Computed values

## Br2ClOTa [C2/m]
r2SCAN+rVV10 results
electron DOS effective mass: 4.7 m0
effective density of states in the conduction band at 300 K: 2.6e+20 cm⁻³
ΔE to next CB: 0.01 eV
m_h: 2.5 m0
hole density-of-states effective mass: 4.3 m0
300 K effective density of valence-band states N_V: 2.2e+20 cm⁻³

## barium magnesium arsenide Ba2MgAs2 [Cmc21]
r2SCAN+rVV10 results
electron DOS effective mass: 0.53 m0
effective density of states in the conduction band at 300 K: 9.8e+18 cm⁻³
ΔE to next CB: 0.53 eV
m_h: 0.70 m0
hole density-of-states effective mass: 0.75 m0
300 K effective density of valence-band states N_V: 1.6e+19 cm⁻³

## ZnCo(PO4)(OH) [P-1]
r2SCAN+U results
electron DOS effective mass: 7.5 m0
effective density of states in the conduction band at 300 K: 5.2e+20 cm⁻³
energy separation to the next conduction band of the same spin: 0.04 eV
m_h: 9.6 m0
hole density-of-states effective mass: 12 m0
300 K effective density of valence-band states N_V: 1e+21 cm⁻³

## cesium americium fluoride Cs2AmF6 [P-3m1]
r2SCAN results
electron DOS effective mass: 18 m0
effective density of states in the conduction band at 300 K: 1.9e+21 cm⁻³
energy separation to the next conduction band of the same spin: 0.08 eV
opposite-spin CB edge relative to the overall CB minimum: 1.90 eV
m_h: 46 m0
hole density-of-states effective mass: 16 m0

## sodium silver cerium bromide NaAg2CeBr6 [R3]
r2SCAN+U results
electron DOS effective mass: 31 m0
effective density of states in the conduction band at 300 K: 4.4e+21 cm⁻³
energy separation to the next conduction band of the same spin: 0.00 eV
opposite-spin CB edge relative to the overall CB minimum: 0.56 eV
hole density-of-states effective mass: 25 m0
300 K effective density of valence-band states N_V: 3.2e+21 cm⁻³

## magnesium bismuth antimonide Mg3BiSb [P-1]
r2SCAN+rVV10 results
electron DOS effective mass: 0.83 m0
effective density of states in the conduction band at 300 K: 1.9e+19 cm⁻³
ΔE to next CB: 0.07 eV
m_h: 0.50 m0
hole density-of-states effective mass: 1.3 m0
300 K effective density of valence-band states N_V: 3.8e+19 cm⁻³

## potassium lead uranium selenide K3Pb2USe6 [C2/m]
r2SCAN+rVV10 results
electron DOS effective mass: 9.0 m0
effective density of states in the conduction band at 300 K: 6.7e+20 cm⁻³
energy separation to the next conduction band of the same spin: 0.00 eV
m_h: 1.1 m0
hole density-of-states effective mass: 2.8 m0
300 K effective density of valence-band states N_V: 1.2e+20 cm⁻³

## lanthanum gold indium selenide La2AuInSe5 [Cmc21]
r2SCAN+rVV10 results
electron DOS effective mass: 0.30 m0
effective density of states in the conduction band at 300 K: 4.1e+18 cm⁻³
ΔE to next CB: 0.36 eV
m_h: 0.92 m0
hole density-of-states effective mass: 1.3 m0
300 K effective density of valence-band states N_V: 3.7e+19 cm⁻³

## cesium europium fluoride Cs2EuF6 [P-3m1]
r2SCAN results
electron DOS effective mass: 8.9 m0
effective density of states in the conduction band at 300 K: 6.7e+20 cm⁻³
energy separation to the next conduction band of the same spin: 0.10 eV
opposite-spin CB edge relative to the overall CB minimum: 3.67 eV
m_h: 19 m0
hole density-of-states effective mass: 13 m0

## HgIn2S3Te [P1]
r2SCAN+rVV10 results
electron DOS effective mass: 0.16 m0
effective density of states in the conduction band at 300 K: 1.6e+18 cm⁻³
ΔE to next CB: 1.74 eV
m_h: 0.54 m0
hole density-of-states effective mass: 0.95 m0
300 K effective density of valence-band states N_V: 2.3e+19 cm⁻³

## ordered Ba3.5Ca0.5IrO6 [R32]
r2SCAN results
electron DOS effective mass: 3.1 m0
effective density of states in the conduction band at 300 K: 1.4e+20 cm⁻³
energy separation to the next conduction band of the same spin: 0.01 eV
opposite-spin CB edge relative to the overall CB minimum: 1.87 eV
m_h: 3.0 m0
hole density-of-states effective mass: 2.3 m0

## KO8S2Tc [R-3]
r2SCAN results
electron DOS effective mass: 6.8 m0
effective density of states in the conduction band at 300 K: 4.5e+20 cm⁻³
energy separation to the next conduction band of the same spin: 0.26 eV
opposite-spin CB edge relative to the overall CB minimum: 1.33 eV
m_h: 12 m0
hole density-of-states effective mass: 9.0 m0

## mercury manganese telluride Hg3MnTe4 [P-43m]
r2SCAN+rVV10 results
electron DOS effective mass: 0.056 m0
effective density of states in the conduction band at 300 K: 3.3e+17 cm⁻³
energy separation to the next conduction band of the same spin: 0.75 eV
m_h: 0.66 m0
hole density-of-states effective mass: 1.6 m0
300 K effective density of valence-band states N_V: 5.1e+19 cm⁻³

## silver copper gallium selenide AgCuGa2Se4 [I-4]
r2SCAN results
electron DOS effective mass: 0.088 m0
effective density of states in the conduction band at 300 K: 6.5e+17 cm⁻³
ΔE to next CB: 1.80 eV
m_h: 0.70 m0
hole density-of-states effective mass: 0.84 m0
300 K effective density of valence-band states N_V: 1.9e+19 cm⁻³

## ZnSe [R3m]
r2SCAN results
electron DOS effective mass: 0.13 m0
effective density of states in the conduction band at 300 K: 1.2e+18 cm⁻³
ΔE to next CB: 1.07 eV
m_h: 0.91 m0
hole density-of-states effective mass: 1.5 m0
300 K effective density of valence-band states N_V: 4.8e+19 cm⁻³
expt.: ZnSe (phase not stated): hole mass 0.6 m_e (300 K, zincblende and wurtzite not distinguished)

## Cl4I2TcTl2 [C2/m]
r2SCAN+rVV10 results
electron DOS effective mass: 1.8 m0
effective density of states in the conduction band at 300 K: 6.2e+19 cm⁻³
energy separation to the next conduction band of the same spin: 0.08 eV
m_h: 2.0 m0
hole density-of-states effective mass: 3.9 m0
300 K effective density of valence-band states N_V: 1.9e+20 cm⁻³

## cesium potassium plutonium bromide CsKPuBr6 [P-31c]
r2SCAN+rVV10 results
electron DOS effective mass: 15 m0
effective density of states in the conduction band at 300 K: 1.4e+21 cm⁻³
energy separation to the next conduction band of the same spin: 0.00 eV
opposite-spin CB edge relative to the overall CB minimum: 1.12 eV
m_h: 6.5 m0
hole density-of-states effective mass: 4.3 m0

## copper scandium chromium oxide Cu2ScCrO4 [P-3m1]
r2SCAN+U results
electron DOS effective mass: 2.3 m0
effective density of states in the conduction band at 300 K: 8.5e+19 cm⁻³
energy separation to the next conduction band of the same spin: 0.84 eV
opposite-spin CB edge relative to the overall CB minimum: 0.53 eV
m_h: 3.2 m0
hole density-of-states effective mass: 12 m0

## RbTlMgF6 [Imma]
r2SCAN results
electron DOS effective mass: 0.89 m0
effective density of states in the conduction band at 300 K: 2.1e+19 cm⁻³
ΔE to next CB: 1.53 eV
m_h: 4.2 m0
hole density-of-states effective mass: 7.8 m0
300 K effective density of valence-band states N_V: 5.4e+20 cm⁻³

## strontium silver mercury bromide SrAg2HgBr6 [R3]
r2SCAN+rVV10 results
electron DOS effective mass: 0.37 m0
effective density of states in the conduction band at 300 K: 5.6e+18 cm⁻³
ΔE to next CB: 1.97 eV
m_h: 1.5 m0
hole density-of-states effective mass: 4.9 m0
300 K effective density of valence-band states N_V: 2.7e+20 cm⁻³

## potassium sodium neptunium bromide K2NaNpBr6 [P21/c]
r2SCAN+rVV10 results
electron DOS effective mass: 19 m0
effective density of states in the conduction band at 300 K: 2.1e+21 cm⁻³
energy separation to the next conduction band of the same spin: 0.00 eV
opposite-spin CB edge relative to the overall CB minimum: 0.79 eV
hole density-of-states effective mass: 14 m0
300 K effective density of valence-band states N_V: 1.3e+21 cm⁻³

## potassium actinium chromium oxide KAcCr2O8 [P-3m1]
r2SCAN results
electron DOS effective mass: 8.3 m0
effective density of states in the conduction band at 300 K: 6e+20 cm⁻³
ΔE to next CB: 0.00 eV
m_h: 4.6 m0
hole density-of-states effective mass: 12 m0
300 K effective density of valence-band states N_V: 1.1e+21 cm⁻³

## As2BRb3 [C2/c]
r2SCAN+rVV10 results
electron DOS effective mass: 0.53 m0
effective density of states in the conduction band at 300 K: 9.6e+18 cm⁻³
ΔE to next CB: 0.71 eV
m_h: 2.2 m0
hole density-of-states effective mass: 2.8 m0
300 K effective density of valence-band states N_V: 1.2e+20 cm⁻³

## Li4PbSnO6 [C2]
r2SCAN results
electron DOS effective mass: 0.49 m0
effective density of states in the conduction band at 300 K: 8.6e+18 cm⁻³
ΔE to next CB: 3.43 eV
m_h: 2.9 m0
hole density-of-states effective mass: 6.6 m0
300 K effective density of valence-band states N_V: 4.2e+20 cm⁻³